{"formula": "K5NpO6", "sg": "C2/m", "xc": "HSE06 hybrid DFT", "calculated band gap [eV]": 3.35}
{"formula": "Sn5Ru3Sc2", "sg": "I-43m, No. 217", "xc": "r2SCAN meta-GGA", "real part of the dielectric function at 633 nm": 14, "dielectric loss factor ε″ at 633 nm wavelength": 18}
{"formula": "TaPdPtNi", "sg": "P4/nmm", "case": "1 + 1 superlattice", "xc": "r2SCAN meta-GGA", "cell volume per atom [Å^3/atom]": 14.4}
{"formula": "P213 CoSi(110) on P21/m PbTi3O7(100)", "xc": "r²SCAN+rVV10", "closest atomic contact across the interface [angstrom]": 1.67, "potential step due to the interface dipole [eV]": 1.71}
{"formula": "CoNbTi3", "sg": "C2/m, No. 12", "xc": "r2SCAN meta-GGA", "NN Ti–Co separation [angstrom]": 2.56, "NN Ti–Nb separation [angstrom]": 2.79}
{"formula": "MoTa on top of amorphous ZrO2", "xc": "r2SCAN meta-GGA", "remark": "a learned potential made the glass; this method failed a lab check: effective work function on HfO₂", "effective gate work function φm,eff [eV]": 3.946}
{"formula": "NiLuSi2", "sg": "Cmcm, No. 63", "xc": "r2SCAN meta-GGA", "NN Ni–Si separation [angstrom]": 2.22, "NN Lu–Si separation [angstrom]": 2.94}
{"formula": "VAlSr2O5", "sg": "Ima2, No. 46", "xc": "r²SCAN+U", "elastic stiffness constant C11 [GPa]": 186, "elastic stiffness constant C12 [GPa]": 99.9, "elastic stiffness constant C13 [GPa]": 80.6, "elastic stiffness constant C22 [GPa]": 246, "elastic stiffness constant C23 [GPa]": 84.8, "elastic stiffness constant C33 [GPa]": 261}
{"formula": "SrCd2Br6·8H2O", "sg": "P21212, No. 18", "xc": "r²SCAN+rVV10", "Br 4p electron count per atom (filled states)": 5.6, "Br 4p-band center vs. VBM (occupied states) [eV]": -1.15}
{"formula": "antifluorite Na2Se", "xc": "r2SCAN meta-GGA", "calculated smallest valence-to-conduction band separation at the same k-point [eV]": 2.63}
{"formula": "SnPbMg2Se2Te2", "sg": "P3m1", "case": "-3% biaxial strain in the (0001) plane", "xc": "HSE06+BSE", "median optical excitation energy [eV]": 3.794}
{"formula": "LiIn2S3I", "sg": "Cm", "xc": "DFT-LDA", "calculated band gap [eV]": 1.15}
{"formula": "TaSi2 on Si(001), with Bi segregation", "xc": "r2SCAN meta-GGA", "interface energy [J m-2]": 1.69}
{"formula": "CdDyCsSe3", "sg": "Cmcm, No. 63", "xc": "r²SCAN+rVV10", "NN Cd–Se separation [angstrom]": 2.59, "NN Dy–Se separation [angstrom]": 2.90, "NN Cs–Se separation [angstrom]": 3.60}
{"formula": "Rb3KTh2Se6", "sg": "C2/m", "xc": "r²SCAN+rVV10", "Rb 4p electron count per atom (filled states)": 6.0, "Rb 4p-band center vs. VBM (occupied states) [eV]": -10.49, "K 3p electron count per atom (filled states)": 6.0, "K 3p-band center vs. VBM (occupied states) [eV]": -12.60, "Th 6d electron count per atom (filled states)": 2.3, "Th 5f electron count per atom (filled states)": 0.6}
{"formula": "Fe3Cr", "sg": "Cmmm, No. 65", "xc": "r2SCAN meta-GGA", "E_f [eV atom⁻¹]": 0.12}